DFT results

Formula & Space group & Functional & Conventional cell volume (Z = 4) [Å³] \\
\hline
monoclinic Hg$_3$S$_2$Se & Cc, monoclinic & DFT (r2SCAN) & 655.1 \\
monoclinic Li$_2$AuAs & C2/c, monoclinic & HSEsol & 296.2 \\